Computed values

crystal & space group & case & theory & remark & result \\
\hline
cubic BAs(111)A covered by hexagonal Cd(0001), coincidence cell 3 & - & - & r2SCAN+rVV10 with HSE06 band edges & this method failed a lab check: a barrier's change between two metals on one substrate & Schottky barrier to the conduction band 1.34 eV; Schottky barrier to the valence band 0.413 eV \\
MgPdP & P-62m & - & r²SCAN & - & density of states at the Fermi level 0.54 per eV per atom \\
Sr3Al2P4 & C2/c & Co on Al's site & r2SCAN with HSE06 band edges & - & number of unpaired electrons in the -1 charge state 3; number of unpaired electrons in the -2 charge state 2 \\
monoclinic BaSrCd$_2$Bi$_2$H$_2$ & P2$_1$/m & periodic 2/2 multilayer & r²SCAN & - & electron band mass 0.18 m₀ \\
NaCl-type MgSe & - & holes & HSE06 + spin-orbit coupling & - & peak thermoelectric power factor per relaxation time at 300 K 11 ×10¹⁰ W/(m K² s); peak thermoelectric power factor per relaxation time at 600 K 38 ×10¹⁰ W/(m K² s); peak thermoelectric power factor per relaxation time at 900 K 72 ×10¹⁰ W/(m K² s) \\
amorphous Nb70Ge30 & - & - & r²SCAN & a learned potential made the glass; not converged & thermoelectric power at 300 K 0.7 μV/K \\
orthorhombic BaCu$_2$Se$_2$(001)/tetragonal CuAlS$_2$(110) interface & - & - & r2SCAN+rVV10 & - & W$_{sep}$ 0.817 J m⁻²; shortest film–substrate distance 2.19 Å; interface dipole Δ -0.656 eV \\
orthorhombic ScZrIn & Cmcm & - & optB86b-vdW & - & density of states N(E) averaged over approximately E$_F$ ± 0.4 eV 1.227 states/eV per atom \\
Ti4HfSiN2 & P-6m2 & - & GGA-PBEsol & - & V/N 13.2 Å³ per atom \\
orthorhombic RbBe$_2$PH$_2$ & Cmcm & - & r²SCAN & - & ΔE$_f$ -0.43 eV/atom \\
tetragonal LaPt$_3$Si & I4mm & - & r²SCAN & - & PDOS(E$_F$) of lanthanum 5d orbitals per eV per atom of La 0.67; PDOS(E$_F$) of lanthanum 4f orbitals per eV per atom of La 0.10; PDOS(E$_F$) of platinum 5d orbitals per eV per atom of Pt 0.28; PDOS(E$_F$) of silicon 3p orbitals per eV per atom of Si 0.45 \\
monoclinic TiPd$_3$Pt$_6$ & P2$_1$/m & - & r²SCAN & - & average Bader charge of Ti 1.67 e; average Bader charge of Pd 0.09 e; average Bader charge of Pt -0.33 e \\
trigonal CuSbF$_6$ & P$\bar{3}$1c & - & MS0 & doubtful: it includes the strain energy of another functional's geometry & ΔE$_f$ -1.96 eV/atom \\
tetragonal LaAlGe & I4$_1$md & conduction electrons & HSE06 + spin-orbit coupling & - & Seebeck coefficient (1e+18 cm⁻³ doping, 600 K) 4 μV/K; Seebeck coefficient (1e+19 cm⁻³ doping, 600 K) 1 μV/K; Seebeck coefficient (1e+20 cm⁻³ doping, 600 K) -24 μV/K; Seebeck coefficient (1e+21 cm⁻³ doping, 600 K) -76 μV/K \\
CoCrO3 & R-3 & - & r2SCAN+U & - & average Bader charge of Co 1.53 e; average Bader charge of Cr 1.87 e; average Bader charge of O -1.13 e \\
monoclinic Ba$_2$Ni$_2$Ge$_2$N & C2/m & - & r²SCAN & - & V/N 21.6 Å³ per atom \\
trigonal BaLaNi$_2$As$_2$ & P$\bar{3}$m1 & - & r²SCAN & - & imaginary part of the dielectric constant due to interband transitions at 0.5 eV 30; imaginary part of the dielectric constant due to interband transitions at 0.75 eV 19; imaginary part of the dielectric constant due to interband transitions at 1 eV 12; imaginary part of the dielectric constant due to interband transitions at 1.25 eV 15; imaginary part of the dielectric constant due to interband transitions at 1.5 eV 15; imaginary part of the dielectric constant due to interband transitions at 2 eV 9.6 \\
monoclinic Cs$_3$Pm$_2$TmTe$_6$ & C2/m & - & HSE & 4f levels left out & calculated E$_g$ 1.88 eV \\
monoclinic Li(NH$_3$)B$_3$H$_8$ & Cc & holes & r2SCAN + spin-orbit coupling & The holes are so heavy that they may hop rather than move in bands, which the calculation assumes & Seebeck coefficient (1e+18 cm⁻³ doping, 900 K) 830 μV/K; Seebeck coefficient (1e+19 cm⁻³ doping, 900 K) 632 μV/K; Seebeck coefficient (1e+20 cm⁻³ doping, 900 K) 434 μV/K; Seebeck coefficient (1e+21 cm⁻³ doping, 900 K) 235 μV/K \\
Nb2RuAu & P4/mmm & - & r²SCAN & - & ħω_p (intraband, unscreened) 5.74 eV; lowest unscreened intraband plasma energy over electric-field directions 4.11 eV; ħω of the lowest plasmon 12.07 eV; −ε$_1$/ε$_2$ at 633 nm 0.12; absorptance averaged over the solar spectrum in the opaque limit 34 %; luminous transmittance of a 10 nm thick film 16 % \\
tetragonal TiRuRh$_2$ & P4/mmm & - & MACE-MPA-0 (machine-learned potential) & - & lowest zone-centre optic mode frequency (negative when imaginary) 119.3 cm-1 \\
monoclinic C$_8$H$_{20}$Cl$_4$N$_2$Pb & P2$_1$/c & - & r2SCAN+rVV10 & - & Pb 6p orbital occupancy per atom 1.0; VBM-referenced center of mass of the occupied Pb 6p partial DOS -2.95 eV; C 2p orbital occupancy per atom 3.0; VBM-referenced center of mass of the occupied C 2p partial DOS -4.69 eV; Cl 3p orbital occupancy per atom 5.6; VBM-referenced center of mass of the occupied Cl 3p partial DOS -1.97 eV \\
triclinic SrMo$_3$(BO$_3$)$_4$ & P1 & - & r2SCAN+U & - & B/G ratio 3.05; longitudinal elastic wave velocity (v$_l$) 7.14 km s⁻¹; transverse acoustic velocity 3.41 km s⁻¹; average sound velocity 3.84 km s⁻¹; Debye temperature (Θ$_D$) 511 K; κ$_{min}$ 1.6 W/mK \\
Ba2NdMoO6 & C2/m & - & r2SCAN+U & - & Ba 5p orbital occupancy per atom 5.9; VBM-referenced center of mass of the occupied Ba 5p partial DOS -12.39 eV; Nd 5d orbital occupancy per atom 1.3; VBM-referenced center of mass of the occupied Nd 5d partial DOS -3.78 eV; Mo 4d orbital occupancy per atom 3.4; VBM-referenced center of mass of the occupied Mo 4d partial DOS -4.77 eV \\